DFT results

* MgAsS3 (C2/m), electrons: r²SCAN + spin-orbit coupling Seebeck coefficient S at T = 900 K and doping concentration 1e+18 cm⁻³ -710 μV/K, Seebeck coefficient S at T = 900 K and doping concentration 1e+19 cm⁻³ -512 μV/K, Seebeck coefficient S at T = 900 K and doping concentration 1e+20 cm⁻³ -316 μV/K, Seebeck coefficient S at T = 900 K and doping concentration 1e+21 cm⁻³ -138 μV/K
* MgRh3O6 (P2/m): DFT (r2SCAN) plasma frequency ωp 2.36 eV, rms electron group velocity at EF 2.49 ×10⁵ m/s, ρ0λ product 27.9 ×10⁻¹⁶ Ω m², ωp,min 1.34 eV, Drude plasma energy (maximum over directions) 3.47 eV, product of resistivity and electron mean free path along the most favourable axis 18.5 ×10⁻¹⁶ Ω m²
* ordered Cd0.25Hg0.25Zn0.5Te (Cm, monoclinic), uniaxial strain ∥ [100]: +2%, transverse dimensions constant: Stillinger-Weber (force field) lowest optical-branch frequency at the BZ center (negative for an imaginary mode) 47.98 1/cm
* Sr2Ca(BO3)2 (R-3m, rhombohedral): DFT (r2SCAN) hull distance 30 meV per atom, E_coh 6.27 eV per atom, calculated density 3.91 g cm⁻³
* Er3Os4Ge13 (Pm-3n, cubic): DFT (r2SCAN) 4p-projected electron count per Ge site in the occupied bands 2.6, centre of gravity of the occupied Ge 4p states with respect to the Fermi energy -3.56 eV
* CuCd(SeO3)2 (P21/c, monoclinic), structure from r2SCAN relaxation: LC-ωPBE calculated min. direct gap 9.23 eV
* sanmartinite (zinc tungstate): DFT (r2SCAN) mh* (Fröhlich model) 2.0 m0, Frohlich mass (electron) 1.5 m0
* ZrPd2Zn (Pmmn): DFT (r2SCAN) Vzz(Zr) 2.16 ×10²¹ V/m², EFG asymmetry (Zr) 0.76, absolute value of the nuclear quadrupole coupling constant of zirconium 9.19 MHz, highest zero-field quadrupole resonance frequency of the Zr nuclei 2.53 MHz, Vzz(Pd) -2.87 ×10²¹ V/m², EFG asymmetry (Pd) 0.98
* ZrNiAuAl (P-6m2, hexagonal): DFT (r2SCAN) ρ × λ (worst axis) 38.9 ×10⁻¹⁶ Ω m²
* cesium bismuthide (Cs3Bi) (Fm-3m, cubic), conduction-band electrons: HSE06 + spin-orbit coupling maximum power factor per unit relaxation time (PF/τ) for Seebeck magnitudes ≥ 100 μV/K at 900 K 8.6 ×10¹⁰ W/(m K² s)
* Mg3SiO4F2 norbergite, at a temperature of 600 K: DFT (r2SCAN) force from third-order IFCs as % of that from second-order IFCs at classical thermal displacements 20, percent of heat-carrying phonon scattering due to four-phonon processes 8, percentage of κ_lat carried by phonon coherences 20
* K4TlI5 (I4/m): r²SCAN+rVV10 C11 33.2 GPa, C12 8.3 GPa, C13 3.1 GPa, C33 38.4 GPa, C44 3.3 GPa, C66 8.4 GPa
* Zn2WO4 (C2/c, monoclinic), oxygen vacancy (V_O), site (0.15, 0.29, 0.68), multiplicity 8, Wyckoff letter f: r²SCAN with HSE06 band edges transition level ε(2+/+) measured from the VBM 0.44 eV, transition level ε(2+/+) measured down from the CBM 1.43 eV, transition level ε(+/0) measured from the VBM 0.74 eV, transition level ε(+/0) measured down from the CBM 1.13 eV, transition level ε(0/-) measured from the VBM 1.07 eV, transition level ε(0/-) measured down from the CBM 0.80 eV
* WTeSe on MgAl2Se4: r²SCAN+rVV10 Eb 14.3 meV/Å^2, d_interlayer 3.56 Å, interface dipole potential step 0.0806 eV
* Zr2MnPd9 (P4/mmm, tetragonal): DFT (r2SCAN) Fermi-level DOS projected onto Zr 4d orbitals (per eV per Zr atom) 0.30, Fermi-level DOS projected onto Mn 3d orbitals (per eV per Mn atom) 0.17, Fermi-level DOS projected onto Pd 4d orbitals (per eV per Pd atom) 0.16
* beryllium chloride (BeCl2) (I-42d, tetragonal): DFT (r2SCAN) lowest optical-branch frequency at the BZ center (negative for an imaginary mode) 108.9 1/cm, orientation-averaged phonon thermal conductivity at 300 K 4.573 W/(m K), 300 K lattice thermal conductivity (LTC) transverse to the c axis 4.093 W/(m K), c-axis lattice thermal conductivity at 300 K 5.531 W/(m K), mean κ_lat of the monoisotopic crystal at T = 300 K 4.685 W/(m K)
* InVO3 (P2/c): r²SCAN+U (remark: the magnetic order is undecided) maximum magnetic moment on an individual atom 1.55 μB, saturation magnetic polarisation Js 0.00 T, energy by which FM order is favored over the best competing order -1 meV per magnetic atom
* bixbyite yttrium oxide, aluminum–silicon defect pair (Al_Y–Si_Y): DFT (r2SCAN) (remark: the host may rearrange around Al_Y–Si_Y(+3)) complex binding energy for (Al_Y-Si_Y)^{•••} formed from Al_Y^{•} + Si_Y^{••} (energy cost of separating the pair) 0.64 eV
* OsSbS (P21/c, monoclinic), at a temperature of 300 K: DFT (r2SCAN) phonon thermal conductivity in the a direction inside one 100 nm grain 12 W/(m K), κL along b in a single 100 nm grain 11 W/(m K), c-axis κph within one 100 nm crystallite 13 W/(m K)
* La2FeZnC (P4/mmm, tetragonal): DFT (r2SCAN) magnetic moment per atom 0.00 μB/atom
* calcite-type titanium borate: DFT (r2SCAN) r2SCAN full-QHA average linear CTE at 300 K 5.8 10⁻⁶/K, r²SCAN fraction of the positive part of CTE(300 K) compensated by modes with γi < 0 1 %
* CaMg3Al8 (P3m1): DFT (r2SCAN) small-sphere absorption in water over the 400–700 nm range 7.4 μm²/μm³, small-sphere absorption in water over the 700–1350 nm range 2.0 μm²/μm³
* LiBaUN3 (P21/m, monoclinic): DFT (r2SCAN) absolute value of the nuclear quadrupole coupling constant of barium 92.9 MHz, highest zero-field quadrupole resonance frequency of the Ba nuclei 46.8 MHz, Vzz(U) -54.5 ×10²¹ V/m², EFG asymmetry (U) 0.87
* orthorhombic CaAg(111)/cubic Au(111) interface, coincidence cell 2: r²SCAN+rVV10 work of separation 2.27 J m⁻², shortest interatomic distance across the interface 2.73 Å, work function of CaAg minus that of Au -2.11 eV